First-principles data

monoclinic Rb2CO3 (rubidium carbonate) (P21/c) | HSE06+D3 | calculated band gap 5.56 eV
Pm-3m Ti3AlN(111) on R-3 MgTiO3(0001) | r²SCAN+rVV10 with HSE06 band edges (remark: this method failed a lab check: a barrier's change between two metals on one substrate) | electron injection barrier 0.558 eV | hole injection barrier 4.71 eV
rhombohedral SrNiF6 (R-3) | derived from r²SCAN and from the RPA on formation and cohesion (on r²SCAN's orbitals) | ΔEf(RPA) − ΔEf(DFT) 0.22 eV/atom
triclinic C16H4Cl4N4 (P-1), biaxial ε∥ = +0.5%, (001) plane | r²SCAN+D3(BJ) | maximum distance from N to its first-shell neighbors 1.383 angstrom | out-of-plane strain normal to (001) -0.774 %
spinel Y2CdS4 (Fd-3m) | r²SCANh | calculated band gap 2.17 eV
monoclinic Ag2Au3Ge (P21/m) | r2SCAN | R(450 nm) 66 % | R(550 nm) 67 % | R(633 nm) 67 % | R(650 nm) 67 %
(001) orthorhombic NiPbBi2 surface (Pnma), non-spin-polarized | PBEsol | surface energy σ 0.25 J/m2
triclinic RhPd3Pt8 (P1) | r2SCAN | formation energy -0.02 eV/atom
film of SrBi2O4(100) on CuInSe2(101) | r²SCAN+rVV10 | work of interfacial separation 0.362 J/m2 | shortest film–substrate distance 2.10 angstrom | dipole potential step across the interface -1.42 eV
tetragonal CaPd2As2 (P4/mmm) | r2SCAN | Vzz at the Ca nucleus -0.75 ×10²¹ V/m² | η of the EFG at Ca 0.00 | magnitude of the Ca quadrupole coupling constant 0.744 MHz | highest NQR transition frequency for Ca 0.159 MHz | Vzz at the As nucleus 15.9 ×10²¹ V/m² | η of the EFG at As 0.00
monoclinic Cd2Hg2SeS2Te (Pm) | SG4 | volume 28.1 Å³/atom
triclinic CaMn2(P2O7)2 (P1) | r²SCAN+U | electron effective mass for density of states calculations 9.9 m0 | electron effective density of states (Nc) at room temperature 7.8e+20 cm^-3 | spacing of the two lowest conduction bands in the spin channel of the CBM 0.01 eV | hole effective mass mh* 22 m0 | hole DOS effective mass 9.0 m0 | NV (300 K) 6.8e+20 cm^-3
rhombohedral CoPt3 (R-3m) | r2SCAN (remark: without LO-TO splitting) | highest optical phonon frequency at Γ 271 cm-1
(001) orthorhombic Sc2Mo4Al3C3 surface (Cmcm) | r2SCAN | r2SCAN-calculated oxygen adsorption energy ΔE_O -2.53 eV | r2SCAN-calculated nitrogen adsorption energy ΔE_N -2.37 eV | r²SCAN adsorption energy difference ΔE_N* − ΔE_O* 0.163 eV
tetragonal Ba2Zn4AlSi3 (P-4m2) | r2SCAN | interband imaginary permittivity ε″ at 3 eV 20 | interband imaginary permittivity ε″ at 5 eV 6.6
orthorhombic CoPtNi2SiGe (Imm2) | PET-OMat-S (machine-learned potential) | isotropic aggregate VS 2.287 km/s | ΘD (elastic) 329.2 K